DFT-r2SCAN gives TiNi2Al3 intermetallic [P4/mmm] an E_above_hull of 17 meV atom⁻¹, a cohesive energy of 4.73 eV per atom, a Fermi-level density of states of 0.47 per eV per atom, an unrenormalized Sommerfeld coefficient γ_0 of 6.60 mJ/(mol K²) and a density of 5.18 g/cm3.

r2SCAN+U gives CrGeNbO6 [P42nm] a vibrational entropy S_vib at T = 50 K of 4.5 J/(mol K), a vibrational entropy S_vib at T = 100 K of 23.4 J/(mol K), a vibrational entropy S_vib at T = 200 K of 80.1 J/(mol K), a vibrational entropy S_vib at T = 298 K of 136.8 J/(mol K), a vibrational entropy S_vib at T = 600 K of 266.4 J/(mol K) and a vibrational entropy S_vib at T = 1000 K of 374.4 J/(mol K).

DFT-r2SCAN gives La4NiSn intermetallic [P21/m] an E_above_hull of 41 meV atom⁻¹, a cohesive energy of 4.38 eV per atom, a Fermi-level density of states of 0.68 per eV per atom, an unrenormalized Sommerfeld coefficient γ_0 of 9.54 mJ/(mol K²), a density of 6.55 g/cm3 and an energy of formation including the spin-orbit interaction of -0.446 eV per atom.

DFT-r2SCAN predicts that Nb2Ru5Ir intermetallic [Pbam] has an E_above_hull of 27 meV atom⁻¹, a cohesive energy of 6.69 eV per atom, a Fermi-level density of states of 0.99 per eV per atom, an unrenormalized Sommerfeld coefficient γ_0 of 18.56 mJ/(mol K²), a density of 12.6 g/cm3 and an energy of formation including the spin-orbit interaction of -0.255 eV per atom.

PBEsol+DMFT gives the rhodium nickel antimonide Rh2NiSb [I4/mmm] an electronic heat capacity coefficient of 17.704 mJ/(mol K²).

PBEsol+DMFT predicts that LuHfNi2Ga4 intermetallic [Amm2] has an electronic heat capacity coefficient of 4.736 mJ/(mol K²).

r2SCAN+rVV10 gives sulvanite Cu3NbTe4 [P-43m] a constant-volume heat capacity (Cv, 50 K) of 76.8 J/(mol K), a constant-volume heat capacity (Cv, 100 K) of 142.4 J/(mol K), a constant-volume heat capacity (Cv, 200 K) of 181.6 J/(mol K), a constant-volume heat capacity (Cv, 298 K) of 191.2 J/(mol K), a constant-volume heat capacity (Cv, 600 K) of 197.6 J/(mol K) and a constant-volume heat capacity (Cv, 1000 K) of 198.4 J/(mol K).

DFT-r2SCAN gives La5PtCu2 intermetallic [I4/mcm] an E_above_hull of 59 meV atom⁻¹, a cohesive energy of 4.52 eV per atom, a Fermi-level density of states of 0.79 per eV per atom, an unrenormalized Sommerfeld coefficient γ_0 of 14.96 mJ/(mol K²), a density of 7.67 g/cm3 and an energy of formation including the spin-orbit interaction of -0.372 eV per atom.

DFT-r2SCAN gives La3Ga8 intermetallic [Immm] an E_above_hull of 0.0 meV atom⁻¹, a cohesive energy of 3.86 eV per atom, a Fermi-level density of states of 0.27 per eV per atom, an unrenormalized Sommerfeld coefficient γ_0 of 6.9 mJ/(mol K²) and a density of 6.65 g/cm3.

PBEsol+DMFT gives the (110) surface of ScNiCu [I4mm] (6.8 Å film) an electronic heat capacity coefficient of 5.010 mJ/(mol K²).

DFT-r2SCAN predicts that Co3Ir intermetallic [I4/mmm] has an E_above_hull of 18 meV atom⁻¹, a cohesive energy of 5.31 eV per atom, a Fermi-level density of states of 0.73 per eV per atom, an unrenormalized Sommerfeld coefficient γ_0 of 6.84 mJ/(mol K²), a density of 12.76 g/cm3 and an energy of formation including the spin-orbit interaction of 0.018 eV per atom.

DFT-r2SCAN gives Nb2Co2AlBi intermetallic [I-42d] a vibrational entropy S_vib at T = 50 K of 11.4 J/(mol K), a vibrational entropy S_vib at T = 100 K of 45.6 J/(mol K), a vibrational entropy S_vib at T = 200 K of 116.4 J/(mol K), a vibrational entropy S_vib at T = 298 K of 168.0 J/(mol K), a vibrational entropy S_vib at T = 600 K of 267.6 J/(mol K) and a vibrational entropy S_vib at T = 1000 K of 342.6 J/(mol K).